Compound; Space group; Functional; Result
ScMgGe2; Cmcm; r2SCAN; unit-cell volume (16 atoms) 312.3 Å³
vacancy-ordered double perovskite cesium hexachlorotungstate(IV); -; r2SCAN; unit-cell volume (Z = 4) 1095 Å³
Na₂In(CO₃)(PO₄); No. 11; r2SCAN; "unit-cell volume 319.0 Å³; number of atoms in the cell 24"
Cu(NH₃)Cl; No. 199; r2SCAN+rVV10; "unit-cell volume 562.6 Å³; number of formula units Z 8"
Sr₂SiGeO₆; No. 4; r2SCAN+rVV10; "unit-cell volume 287.6 Å³; number of formula units Z 2"
YScInN₃; No. 129; PET-OMAD-S+D3(BJ) (machine-learned potential); "unit-cell volume (12 atoms) 149.3 Å³; volume per atom 12.44 Å³"
O3-type sodium chromite; -; PBE; "unit-cell volume (hexagonal axes) 124.6 Å³; number of atoms in the cell 12"
CsRbW3Tc3Sb3Se3; P21/m; r2SCAN+rVV10; unit-cell volume (Z = 2) 735.8 Å³
Hf₆Al₃CN₂; No. 12; PET-OMat-S (machine-learned potential); unit-cell volume (Z = 2) 387.2 Å³
Na₂TlTaSe₄; No. 121; LDA; "unit-cell volume 403.5 Å³; number of formula units Z 2"
Cu₃NiZn₄; No. 139; PBEsol; unit-cell volume (Z = 2) 194.3 Å³
Ca₃Al; No. 225; LDA; unit-cell volume (Z = 4) 472.1 Å³
Sr₅Te₄Se; No. 12; r2SCAN; "unit-cell volume 727.4 Å³; number of formula units Z 2"
Fe₃CoNi₈; No. 47; PBEsol; "unit-cell volume 126.8 Å³; number of atoms in the cell 12"
W₂GaC; No. 160; HSE06; "unit-cell volume (hexagonal axes) 156.9 Å³; number of atoms in the cell 12"
CrMnSi₄; No. 180; r2SCAN; "unit-cell volume 416.2 Å³; number of formula units Z 6"